Q: What does PBE0 give for delta-caesium lead triiodide (Pnma)?
A: The unit cell volume (20 atoms) is 946.0 Å³.

Q: What does r²SCAN give for La2OsRhSi4 (Amm2)?
A: The unit cell volume is 305.3 Å³ and the number of atoms in the cell is 16.

Q: What does GGA-PBE give for monoclinic Al2Ga2SiO8 (C2/m)?
A: The unit cell volume is 265.6 Å³ and the number of atoms in the cell is 26.

Task: estimate the r²SCAN result for CuNiO2 (C2/m).
Answer: unit cell volume (8 atoms) 77.84 Å³